First-principles data

Q: What does r2SCAN give for CrNi₂B₄ in Immm?
A: The cell volume (14 atoms) is 109.8 Å³ and the volume per atom is 7.840 Å³.

Task: estimate the MS-PBEl result for tetragonal SiS2 in I-42d.
Answer: unit-cell volume (12 atoms) 282.3 Å³

Task: estimate the vdW-DF-C09 result for GeSb2Se4 in I-4m2.
Answer: unit-cell volume (Z = 2) 369.2 Å³ and volume per atom 26.37 Å³

Task: estimate the MACE-MPA-0+D3(BJ) (machine-learned potential) result for scheelite-type yttrium orthovanadate.
Answer: unit cell volume 291.4 Å³ and number of atoms in the cell 24

Task: estimate the r2SCAN result for Ba7Sr6Cd(O2)14 in P-1.
Answer: cell volume V (Z = 1) 657.3 Å³

Q: What does r²SCAN+SOC give for YSc₄ in I4/mmm?
A: The cell volume V (10 atoms) is 266.0 Å³.

Q: What does PET-OMat-S (machine-learned potential) give for LaMn₂GeSi in I4mm?
A: The unit cell volume is 176.1 Å³ and the number of formula units Z is 2.

Q: What does r2SCAN give for BiScSe₃ in Pnma?
A: The cell volume V (Z = 4) is 544.2 Å³.

Task: estimate the PET-OMAD-S (machine-learned potential) result for sodium niobium oxide (NaNbO₃) in R3c.
Answer: unit cell volume (hexagonal axes, 30 atoms) 359.5 Å³

Q: What does r2SCAN give for CaRhGa₆ in P4/mmm?
A: The volume of the unit cell is 147.8 Å³ and the number of atoms in the cell is 8.

Task: estimate the r2SCAN result for La2NiO2 in I4/mmm.
Answer: volume of the conventional unit cell (10 atoms) 203.4 Å³

Q: What does HISS give for GeSi4 in I-4m2?
A: The volume of the conventional unit cell (20 atoms) is 407.1 Å³.

Task: estimate the mBEEF result for CaAuAs in P6̄m2.
Answer: cell volume V 68.44 Å³, number of formula units Z 1 and volume per atom 22.81 Å³

Q: What does r2SCAN give for Au₂Ag₃ in R3̄m?
A: The unit-cell volume (hexagonal axes) is 260.5 Å³ and the number of atoms in the cell is 15.

Q: What does r2SCAN give for LiBe₂BS₄ in I4̄?
A: The unit-cell volume is 232.0 Å³ and the number of atoms in the cell is 16.

Task: estimate the PBE result for MgZnO₂ in Pmn2₁.
Answer: cell volume (8 atoms) 97.99 Å³

Task: estimate the PBE result for titanium monosilicide (TiSi) in Cmmm.
Answer: unit cell volume 58.39 Å³, number of formula units Z 2 and volume per atom 14.60 Å³

Q: What does HSE06 give for BeCd₃S₄ in I4̄2m?
A: The unit-cell volume (Z = 2) is 353.6 Å³.

Task: estimate the PBE+D3(BJ) result for VNbTe₄ in P6̄m2.
Answer: unit cell volume (6 atoms) 148.5 Å³ and volume per atom 24.76 Å³

Q: What does r²SCAN+rVV10 give for L12 Ag₃Au?
A: The unit cell volume (Z = 1) is 67.82 Å³ and the volume per atom is 16.95 Å³.

Task: estimate the PBEsol result for CsBeBr₃ in Cmc2₁.
Answer: cell volume 656.1 Å³ and number of atoms in the cell 20

Task: estimate the PET-OMat-S (machine-learned potential) result for Pt₅Zn in P4/mmm.
Answer: unit cell volume 91.62 Å³ and number of atoms in the cell 6

Task: estimate the r²SCAN+rVV10 result for BiSbF in C2/m.
Answer: conventional cell volume (144 atoms) 3551 Å³ and volume per atom 24.66 Å³

Task: estimate the r2SCAN result for HgNpO₄ in Cmmm.
Answer: volume of the unit cell 185.3 Å³ and number of atoms in the cell 12